First-principles data

Pt2In3 intermetallic (P-3m1, #164)
functional: r2SCAN+rVV10
unit cell volume (Z = 1): 99.25 Å³
volume per atom: 19.85 Å³

La3PdNi2 intermetallic (P4/mmm, #123)
functional: MACE-MPA-0 (machine-learned potential)
unit cell volume (6 atoms): 139.8 Å³

CoIn4 intermetallic (Pm-3m, #221)
functional: PET-OMat-S (machine-learned potential)
unit cell volume: 125.5 Å³
number of formula units Z: 1

MgHfZrPd intermetallic (P4mm, #99)
functional: PBEsol
unit cell volume (Z = 1): 77.76 Å³

As1 B1 Ga1 Sb1 (P3m1, #156)
functional: r2SCAN
unit cell volume: 248.7 Å³
number of formula units Z: 3

cubic Rb2Se
functional: r2SCAN
unit cell volume (Z = 4): 522.1 Å³

Ge2Si (Imm2)
functional: CHGNet 0.3.0 (machine-learned potential)
unit cell volume (Z = 4): 272.6 Å³

magnesium palladium indium antimonide (Mg2Pd2InSb3) (P6_3mc, #186)
functional: r2SCAN+rVV10
unit cell volume (16 atoms): 362.7 Å³
volume per atom: 22.67 Å³